Simulation summary

Sr<sub>2</sub>PbSnTe<sub>4</sub> (space group R-3m) by r2SCAN+rVV10 => shear modulus G 24 GPa, Young modulus 59 GPa
Sr<sub>2</sub>NbMoO<sub>6</sub> (space group C2/m), (11-1) surface, outermost layer Sr<sub>2</sub>O<sub>2</sub>, subsurface O, from the bulk band edges by DFT-HSE06 => VBM depth below vacuum 2.21 eV
Ni2Si (space group Pmmn) by DFT-r2SCAN => spectral width of the hyperbolic regime 0.00 eV, mean imaginary dielectric constant ε₂ due to interband transitions at wavelengths of 800 to 2500 nm 33
PbS (space group Pnma) by HSE06+SOC => thermopower of the undoped material at 900 K assuming DOS-proportional scattering -202 uV/K
lanthanum palladium gallium germanide (LaPdGaGe2) (space group #119) by DFT-r2SCAN => absolute value of eQV_zz/h at the palladium nucleus 53.4 MHz, position of the highest-frequency peak in the palladium NQR spectrum 16.0 MHz, V<sub>zz</sub> at the Ga nucleus -6.25 ×10²¹ V/m², Ga quadrupolar asymmetry parameter η<sub>Q</sub> 0.00, absolute value of eQV_zz/h at the gallium nucleus 25.9 MHz, position of the highest-frequency peak in the gallium NQR spectrum 12.9 MHz
Si<sub>7</sub>C (space group Pmm2), -2.4% [010] uniaxial strain by mBEEF => total energy per atom referenced to zero strain 7.075 meV per atom, uniaxial stress σ (positive in tension) -5.537 GPa
Al<sub>2</sub>SnO(BO<sub>3</sub>)<sub>2</sub> (space group R32), CB electrons by r2SCAN+SOC => Seebeck coefficient α for a doping density of 1e+18/cm³ at 600 K -762 uV/K, Seebeck coefficient α for a doping density of 1e+19/cm³ at 600 K -563 uV/K, Seebeck coefficient α for a doping density of 1e+20/cm³ at 600 K -365 uV/K, Seebeck coefficient α for a doping density of 1e+21/cm³ at 600 K -171 uV/K
YNi<sub>4</sub>As<sub>2</sub> (space group P4<sub>2</sub>/mnm) by DFT-r2SCAN => ω<sub>p</sub> 2.8 eV, ⟨v_F²⟩^(1/2) 0.25 ×10⁶ m/s, Allen–Dynes logarithmically averaged phonon energy 17 meV, λ-weighted rms phonon frequency √⟨ω²⟩ 20 meV, Eliashberg function moment 2∫ω α²F(ω) dω 100 meV², λ-weighted median phonon energy 18 meV
Hf<sub>16.67</sub>Si<sub>16.67</sub>O<sub>66.67</sub> glass, C interstitial by DFT-HSE06 (remark: this method missed its lab check; a learned potential made the glass; often inside a band) => standard deviation over sites of the vertical charge transition level above the VBM, charge 0 to -1 0.25 eV
TlNiRhCl<sub>6</sub> (space group P-31m) by rev-vdW-DF2 => calculated E<sub>g</sub> 0.20 eV
LaMgZn<sub>11</sub> (space group C2/m) by DFT-r2SCAN => average Bader charge of La 1.35 e, average Bader charge of Mg 1.53 e, average Bader charge of Zn -0.26 e
Sr<sub>2</sub>YbTaO<sub>6</sub> (space group P2<sub>1</sub>/c) by DFT-HSE06 => calculated E<sub>g</sub> 5.19 eV